Calculated properties

Compound, Symmetry, Method, Result
Cs3Ce3MnS8, R-3m, r2SCAN+rVV10, plasma frequency 0.14 eV; rms Fermi velocity 0.14 ×10⁵ m/s; resistivity times mean free path 375 ×10⁻¹⁶ Ω m²; lowest plasma frequency 0.02 eV; highest plasma frequency 0.18 eV; resistivity times mean free path along best axis 254 ×10⁻¹⁶ Ω m²
LaAgIn6, Cmmm, r2SCAN, plasma frequency 4.81 eV; rms Fermi velocity 6.90 ×10⁵ m/s; resistivity times mean free path 16.0 ×10⁻¹⁶ Ω m²; lowest plasma frequency 4.47 eV; highest plasma frequency 5.01 eV; resistivity times mean free path along best axis 15.3 ×10⁻¹⁶ Ω m²
MgPdGa4, Cmcm, r2SCAN, plasma frequency 5.61 eV; rms Fermi velocity 8.43 ×10⁵ m/s; resistivity times mean free path 14.1 ×10⁻¹⁶ Ω m²; lowest plasma frequency 4.73 eV; highest plasma frequency 6.44 eV; resistivity times mean free path along best axis 11.5 ×10⁻¹⁶ Ω m²
HfPt6Zn, P4/mmm, r2SCAN, plasma frequency 4.49 eV; rms Fermi velocity 4.22 ×10⁵ m/s; resistivity times mean free path 11.6 ×10⁻¹⁶ Ω m²; lowest plasma frequency 4.16 eV; highest plasma frequency 4.64 eV; resistivity times mean free path along best axis 11.1 ×10⁻¹⁶ Ω m²
MgZrTi2N, P4/mmm, r2SCAN, plasma frequency 3.06 eV; rms Fermi velocity 2.95 ×10⁵ m/s; resistivity times mean free path 16.5 ×10⁻¹⁶ Ω m²; lowest plasma frequency 2.91 eV; highest plasma frequency 3.34 eV; resistivity times mean free path along best axis 14.6 ×10⁻¹⁶ Ω m²
YNi3Ga2, P6/mmm, r2SCAN, plasma frequency 3.98 eV; rms Fermi velocity 4.32 ×10⁵ m/s; resistivity times mean free path 15.2 ×10⁻¹⁶ Ω m²; lowest plasma frequency 2.11 eV; highest plasma frequency 6.21 eV; resistivity times mean free path along best axis 6.67 ×10⁻¹⁶ Ω m²
BiZrGe2O8, I-4m2, r2SCAN, plasma frequency 2.40 eV; rms Fermi velocity 3.71 ×10⁵ m/s; resistivity times mean free path 33.8 ×10⁻¹⁶ Ω m²; lowest plasma frequency 0.31 eV; highest plasma frequency 2.93 eV; resistivity times mean free path along best axis 22.7 ×10⁻¹⁶ Ω m²
Sc6Ge2BiTe3, C2/m, r2SCAN, plasma frequency 2.70 eV; rms Fermi velocity 5.23 ×10⁵ m/s; resistivity times mean free path 36.1 ×10⁻¹⁶ Ω m²; lowest plasma frequency 2.42 eV; highest plasma frequency 2.97 eV; resistivity times mean free path along best axis 30.7 ×10⁻¹⁶ Ω m²
MnTi3S8, R-3m, r2SCAN+rVV10, plasma frequency 0.25 eV; rms Fermi velocity 1.94 ×10⁵ m/s; lowest plasma frequency 0.10 eV; highest plasma frequency 0.29 eV
LaY2Cu2Al7, R-3m, r2SCAN, plasma frequency 3.77 eV; rms Fermi velocity 4.82 ×10⁵ m/s; resistivity times mean free path 18.5 ×10⁻¹⁶ Ω m²; lowest plasma frequency 3.37 eV; highest plasma frequency 3.95 eV; resistivity times mean free path along best axis 16.7 ×10⁻¹⁶ Ω m²
TiIn2, P4/mmm, r2SCAN, plasma frequency 4.87 eV; rms Fermi velocity 6.44 ×10⁵ m/s; resistivity times mean free path 14.4 ×10⁻¹⁶ Ω m²; lowest plasma frequency 3.77 eV; highest plasma frequency 5.34 eV; resistivity times mean free path along best axis 12.0 ×10⁻¹⁶ Ω m²
MnGa2AlSe6, C2/c, r2SCAN, plasma frequency 0.94 eV; rms Fermi velocity 1.98 ×10⁵ m/s; resistivity times mean free path 123 ×10⁻¹⁶ Ω m²; lowest plasma frequency 0.63 eV; highest plasma frequency 1.31 eV; resistivity times mean free path along best axis 69.7 ×10⁻¹⁶ Ω m²
Nb2CuP, P2_1/m, r2SCAN, plasma frequency 2.47 eV; rms Fermi velocity 3.32 ×10⁵ m/s; resistivity times mean free path 29.6 ×10⁻¹⁶ Ω m²; lowest plasma frequency 2.13 eV; highest plasma frequency 2.71 eV; resistivity times mean free path along best axis 27.0 ×10⁻¹⁶ Ω m²
YCdZn, P-62m, r2SCAN, plasma frequency 3.56 eV; rms Fermi velocity 4.33 ×10⁵ m/s; resistivity times mean free path 18.2 ×10⁻¹⁶ Ω m²; lowest plasma frequency 2.39 eV; highest plasma frequency 5.16 eV; resistivity times mean free path along best axis 9.06 ×10⁻¹⁶ Ω m²
NiPt3Zn2, P4/mmm, r2SCAN, plasma frequency 4.02 eV; rms Fermi velocity 4.55 ×10⁵ m/s; resistivity times mean free path 15.7 ×10⁻¹⁶ Ω m²; lowest plasma frequency 2.73 eV; highest plasma frequency 4.52 eV; resistivity times mean free path along best axis 12.0 ×10⁻¹⁶ Ω m²
Ti2Ni3Cu2, C2/m, r2SCAN, plasma frequency 3.33 eV; rms Fermi velocity 3.45 ×10⁵ m/s; resistivity times mean free path 16.2 ×10⁻¹⁶ Ω m²; lowest plasma frequency 2.72 eV; highest plasma frequency 3.75 eV; resistivity times mean free path along best axis 12.4 ×10⁻¹⁶ Ω m²
La6GaSn, P4/mmm, r2SCAN, plasma frequency 3.63 eV; rms Fermi velocity 3.67 ×10⁵ m/s; resistivity times mean free path 14.8 ×10⁻¹⁶ Ω m²; spin polarisation of current 1 %
Y3Se2S, Immm, r2SCAN, plasma frequency 5.18 eV; rms Fermi velocity 7.24 ×10⁵ m/s; resistivity times mean free path 14.1 ×10⁻¹⁶ Ω m²; lowest plasma frequency 3.55 eV; highest plasma frequency 6.22 eV; resistivity times mean free path along best axis 10.3 ×10⁻¹⁶ Ω m²
AgPdSe2, R3m, r2SCAN, plasma frequency 3.91 eV; rms Fermi velocity 4.35 ×10⁵ m/s; resistivity times mean free path 15.4 ×10⁻¹⁶ Ω m²; lowest plasma frequency 3.79 eV; highest plasma frequency 4.13 eV; resistivity times mean free path along best axis 13.7 ×10⁻¹⁶ Ω m²
Y3Cu8Zn, R3m, r2SCAN, plasma frequency 3.34 eV; rms Fermi velocity 3.26 ×10⁵ m/s; resistivity times mean free path 15.6 ×10⁻¹⁶ Ω m²; lowest plasma frequency 3.30 eV; highest plasma frequency 3.37 eV; resistivity times mean free path along best axis 14.8 ×10⁻¹⁶ Ω m²
ZrNi9Zn2, R-3m, r2SCAN, plasma frequency 3.32 eV; rms Fermi velocity 2.49 ×10⁵ m/s; resistivity times mean free path 13.5 ×10⁻¹⁶ Ω m²; lowest plasma frequency 2.93 eV; highest plasma frequency 3.49 eV; resistivity times mean free path along best axis 13.0 ×10⁻¹⁶ Ω m²
Ti2Pd6Cu, Fmmm, r2SCAN, plasma frequency 3.06 eV; rms Fermi velocity 3.16 ×10⁵ m/s; resistivity times mean free path 19.2 ×10⁻¹⁶ Ω m²; lowest plasma frequency 2.49 eV; highest plasma frequency 3.59 eV; resistivity times mean free path along best axis 15.8 ×10⁻¹⁶ Ω m²
ScCo2CP, Cmcm, r2SCAN, plasma frequency 2.83 eV; rms Fermi velocity 2.25 ×10⁵ m/s; resistivity times mean free path 15.2 ×10⁻¹⁶ Ω m²; lowest plasma frequency 2.70 eV; highest plasma frequency 2.91 eV; resistivity times mean free path along best axis 14.8 ×10⁻¹⁶ Ω m²
TaNb2Ga2, P4/mbm, r2SCAN, plasma frequency 3.71 eV; rms Fermi velocity 5.01 ×10⁵ m/s; resistivity times mean free path 18.9 ×10⁻¹⁶ Ω m²; lowest plasma frequency 3.00 eV; highest plasma frequency 4.83 eV; resistivity times mean free path along best axis 11.2 ×10⁻¹⁶ Ω m²
HfNi15Al4, P4/mmm, r2SCAN, plasma frequency 2.91 eV; rms Fermi velocity 2.57 ×10⁵ m/s; resistivity times mean free path 18.5 ×10⁻¹⁶ Ω m²; lowest plasma frequency 2.02 eV; highest plasma frequency 3.27 eV; resistivity times mean free path along best axis 14.7 ×10⁻¹⁶ Ω m²
Sc5PS4, Immm, r2SCAN, plasma frequency 5.62 eV; rms Fermi velocity 6.81 ×10⁵ m/s; resistivity times mean free path 11.1 ×10⁻¹⁶ Ω m²; lowest plasma frequency 5.22 eV; highest plasma frequency 6.06 eV; resistivity times mean free path along best axis 9.65 ×10⁻¹⁶ Ω m²
RhPd2Bi4, C2/m, r2SCAN, plasma frequency 4.84 eV; rms Fermi velocity 6.92 ×10⁵ m/s; resistivity times mean free path 15.6 ×10⁻¹⁶ Ω m²; lowest plasma frequency 3.98 eV; highest plasma frequency 5.90 eV; resistivity times mean free path along best axis 11.3 ×10⁻¹⁶ Ω m²
Sr2Ni3CuSb4, P-4m2, r2SCAN, plasma frequency 3.90 eV; rms Fermi velocity 5.05 ×10⁵ m/s; resistivity times mean free path 17.5 ×10⁻¹⁶ Ω m²; lowest plasma frequency 3.18 eV; highest plasma frequency 4.22 eV; resistivity times mean free path along best axis 15.0 ×10⁻¹⁶ Ω m²
Na2CuSb2, C2/m, r2SCAN+rVV10, plasma frequency 3.11 eV; rms Fermi velocity 5.54 ×10⁵ m/s; resistivity times mean free path 29.1 ×10⁻¹⁶ Ω m²; lowest plasma frequency 2.28 eV; highest plasma frequency 3.81 eV; resistivity times mean free path along best axis 20.1 ×10⁻¹⁶ Ω m²
MgMn2AlGe2, P4mm, r2SCAN, plasma frequency 3.43 eV; rms Fermi velocity 4.60 ×10⁵ m/s; resistivity times mean free path 20.4 ×10⁻¹⁶ Ω m²; lowest plasma frequency 2.36 eV; highest plasma frequency 3.86 eV; resistivity times mean free path along best axis 16.7 ×10⁻¹⁶ Ω m²
Ag5ZnGa8, I-4, r2SCAN, plasma frequency 4.44 eV; rms Fermi velocity 6.38 ×10⁵ m/s; resistivity times mean free path 17.1 ×10⁻¹⁶ Ω m²; lowest plasma frequency 4.07 eV; highest plasma frequency 4.61 eV; resistivity times mean free path along best axis 16.0 ×10⁻¹⁶ Ω m²
CuZnSe2, P3m1, r2SCAN, plasma frequency 3.28 eV; rms Fermi velocity 4.38 ×10⁵ m/s; resistivity times mean free path 20.6 ×10⁻¹⁶ Ω m²; lowest plasma frequency 2.71 eV; highest plasma frequency 3.53 eV; resistivity times mean free path along best axis 17.5 ×10⁻¹⁶ Ω m²